With GGA-PBE, we obtain for ZrTiW2N4 (I-4m2) (remark: doubtful: it includes the strain energy of another functional's geometry) a formation energy from the elements of -0.76 eV/atom.
With r²SCAN, we obtain for fluorite-type barium fluoride a formation energy from the elements of -4.18 eV/atom. As measured, it has a formation enthalpy of -1207.1 kJ/mol (298 K).
Calculations on cubic potassium hexafluoroantimonate(V) with r²SCAN+rVV10 yield a formation energy from the elements of -2.81 eV/atom.
With HSE, we obtain for V$_3$O$_5$ (trivanadium pentoxide) (P2/c) a formation energy from the elements of -2.72 eV/atom. Experimentally, it has a formation enthalpy of -465 kcal/mol, or -2.52 eV/atom (298 K).
Calculations on Li$_2$Sr$_2$SbP (P$\bar{6}$m2) with r²SCAN+rVV10 yield a formation energy from the elements of -1.11 eV/atom.
With r²SCAN+U+rVV10, we obtain for KPdCrF$_6$ (F$\bar{4}$3m) a formation energy from the elements of -2.50 eV/atom.
With r²SCAN+rVV10, we obtain for Zn$_2$BeF$_6$ (P$\bar{3}$1m) a formation energy from the elements of -2.75 eV/atom.
Calculations on Al$_2$VO$_4$ (Cmmm) with r²SCAN+U yield a formation energy from the elements of -2.54 eV/atom.
With r²SCAN+rVV10, we obtain for LuAuIn (P$\bar{6}$2m) a formation energy from the elements of -0.81 eV/atom.
Calculations on ordered Mg$_{0.3}$Zn$_{0.7}$Te (P$\bar{4}$m2) with r²SCAN yield a formation energy from the elements of -0.70 eV/atom.
Calculations on Tl2AgCuTe2 (No. 26) with r²SCAN+rVV10 yield a formation energy from the elements of -0.20 eV/atom.
Calculations on CaMg$_6$B$_2$ (P3m1) with GGA-PBEsol yield a formation energy from the elements of -0.04 eV/atom.
With HSE, we obtain for ZnGa$_2$AsP$_2$H$_3$Se (P2$_1$) a formation energy from the elements of -0.33 eV/atom.
Calculations on Lu$_2$O$_2$IBr (P4/nmm) with rev-vdW-DF2 yield a formation energy from the elements of -2.84 eV/atom.
Calculations on Sr$_2$PbSe$_3$ (Immm) with r²SCAN+rVV10 yield a formation energy from the elements of -1.81 eV/atom.
Calculations on NaBaCoC2 (P3m1) with r²SCAN yield a formation energy from the elements of 0.04 eV/atom.
With r²SCAN+SOC, we obtain for InAl$_2$AsSb$_2$ (Cm) a formation energy from the elements of -0.33 eV/atom.
With r²SCAN+rVV10, we obtain for rutile germania (P4$_2$/mnm) a formation energy from the elements of -1.90 eV/atom. In experiments on it, the formation enthalpy is -580.2 kJ/mol (crII, 298.15 K).
Calculations on Ti$_3$Ru$_3$BeGe$_2$ (P$\bar{6}$2m) with r²SCAN yield a formation energy from the elements of -0.76 eV/atom.
Calculations on LaLuIrO$_6$ (P312) with r²SCAN yield a formation energy from the elements of -2.43 eV/atom.
With r²SCAN, we obtain for SmTiTaO6 (Pna21) a formation energy from the elements of -3.48 eV/atom.
With r²SCAN, we obtain for LiTh$_2$Co$_3$ (P6$_3$/mmc) (non-spin-polarized) a formation energy from the elements of 0.14 eV/atom.
Calculations on half-Heusler ZrNiBi with r²SCAN yield a formation energy from the elements of -0.37 eV/atom.
Calculations on ZnAl$_2$GeP$_4$ (P222$_1$) with r²SCAN+rVV10 yield a formation energy from the elements of -0.49 eV/atom.